Computed values

LDA gives Ba2YNbO6 (space group Fm-3m) a unit-cell volume of 579.9 Å³, a number of atoms in the cell of 40 and a volume per atom of 14.50 Å³.
PET-OMat-S (machine-learned potential) predicts that CoSiC (space group F-43m, No. 216) has a unit-cell volume of 126.0 Å³ and a number of formula units Z of 4.